Simulation summary

compound & space group & system & functional & remark & result \\
\hline
SbGa$_3$N$_2$As$_2$ & Cm & at 3 gigapascals & OFR2 & - & electronic density of states near the Fermi level (within about 0.2 eV) 0.204 states/eV per atom \\
AlIn$_2$NSb$_2$ & P3m1 & at 4 gigapascals & LDA & - & electronic density of states near the Fermi level (within about 0.2 eV) 0.229 states/eV per atom \\
MgIrSn$_2$ intermetallic & Cmcm & uniaxial [001] strain of -1.5% & r²SCAN & - & electronic density of states near the Fermi level (within about 0.2 eV) 0.269 states/eV per atom; E(ε) − E(0) 1.796 meV per atom; tension-positive uniaxial stress -1.920 GPa \\
BaPdAgZn intermetallic & R3m & - & LDA+SOC & - & electronic density of states near the Fermi level (within about 0.2 eV) 0.425 states/eV per atom; mean magnitude of the group velocity on the Fermi surface 5.502 10⁵ m/s \\
Ni$_2$In$_3$ intermetallic & P$\bar{3}$m1 & uniaxial [11$\bar{2}$0] strain of +1.6% & r²SCAN & - & electronic density of states near the Fermi level (within about 0.2 eV) 0.319 states/eV per atom; E(ε) − E(0) 1.848 meV per atom; tension-positive uniaxial stress 2.000 GPa \\
Ti$_2$Bi intermetallic & I4/mmm & - & WC & - & electronic density of states near the Fermi level (within about 0.2 eV) 1.226 states/eV per atom \\
Nb$_2$CuAl intermetallic & I4/mmm & - & AM05 & - & electronic density of states near the Fermi level (within about 0.2 eV) 0.541 states/eV per atom; mean magnitude of the group velocity on the Fermi surface 4.710 10⁵ m/s \\
TiSn2TaO6 & Fm-3m & - & HSE06 & - & electronic density of states near the Fermi level (within about 0.2 eV) 0.277 states/eV per atom \\
yttrium rhodium phosphide YRhP & I4$_1$md & - & PBEsol+U+SOC & - & electronic density of states near the Fermi level (within about 0.2 eV) 0.491 states/eV per atom \\
lead silicide Pb$_3$Si & Pmma & - & r²SCAN+SOC & - & electronic density of states near the Fermi level (within about 0.2 eV) 0.170 states/eV per atom \\
Ba2IrCuZn4 & Amm2 & - & SOGGA & - & electronic density of states near the Fermi level (within about 0.2 eV) 0.528 states/eV per atom \\
Ru$_2$PtAl$_3$ intermetallic & Cmmm & at 1.5 gigapascals & HSE03 & - & electronic density of states near the Fermi level (within about 0.2 eV) 0.162 states/eV per atom \\
MgLa4Cu & P4/mmm & - & HSE06 & doubtful & electronic density of states near the Fermi level (within about 0.2 eV) 1.107 states/eV per atom \\
hafnium titanium molybdenum nitride HfTi$_4$MoN$_6$ & C2/m & (100) slab, 13.6-Å-thick slab & r²SCAN+D3(BJ)-ATM & - & electronic density of states near the Fermi level (within about 0.2 eV) 0.354 states/eV per atom \\
In3B2P5 & P4/mmm & - & WC+SOC & - & electronic density of states near the Fermi level (within about 0.2 eV) 0.358 states/eV per atom \\
scandium hafnium telluride Sc$_2$HfTe$_4$ & Cmmm & +2% biaxial strain in (001), no Poisson relaxation & BEEF-vdW & - & electronic density of states near the Fermi level (within about 0.2 eV) 0.690 states/eV per atom; E(ε) − E(0) 7.249 meV per atom; average in-plane stress (tensile positive) 1.944 GPa \\
(11$\bar{2}$0) In$_2$TeSe surface & R$\bar{3}$m & 4.2-Å-thick slab & HSE06 & - & electronic density of states near the Fermi level (within about 0.2 eV) 0.280 states/eV per atom \\
PdAg intermetallic & P2$_1$/m & - & PBEsol+SOC & - & electronic density of states near the Fermi level (within about 0.2 eV) 0.483 states/eV per atom \\
NbTaMo$_4$ intermetallic & Cmmm & +1.5% [100]/[001] shear strain & PBEsol & - & electronic density of states near the Fermi level (within about 0.2 eV) 0.445 states/eV per atom; E(ε) − E(0) 1.699 meV per atom; shear stress 2.254 GPa \\
Pt$_2$In$_3$ intermetallic & P$\bar{3}$m1 & - & vdW-DF & - & electronic density of states near the Fermi level (within about 0.2 eV) 0.261 states/eV per atom \\
CrIrNi intermetallic & - & (010) thin film, ca. 8 Å thick, in the ordered crystal's own setting & PBEsol & - & electronic density of states near the Fermi level (within about 0.2 eV) 1.006 states/eV per atom \\
FeRhPd$_2$ intermetallic & P4/mmm & cell parameters taken from FeRhNi$_2$ & PBEsol & - & electronic density of states near the Fermi level (within about 0.2 eV) 1.019 states/eV per atom; mean magnitude of the group velocity on the Fermi surface 3.294 10⁵ m/s; degree of spin polarisation around E$_F$ -11.29 %; arithmetic mean of the Voigt and Reuss shear moduli 169.1 GPa; VRH Young's modulus 453.3 GPa; stiffness matrix element C11 600.0 GPa \\
PtSnS$_2$Te$_2$ & P3m1 & - & HSE06+D3(BJ) & - & electronic density of states near the Fermi level (within about 0.2 eV) 0.191 states/eV per atom; arithmetic mean of the Voigt and Reuss shear moduli 17.11 GPa; VRH Young's modulus 45.70 GPa; stiffness matrix element C11 103.5 GPa; stiffness matrix element C12 61.33 GPa; stiffness matrix element C13 37.65 GPa \\
ScCu$_5$ intermetallic & F$\bar{4}$3m & - & HSE06 & - & electronic density of states near the Fermi level (within about 0.2 eV) 0.450 states/eV per atom \\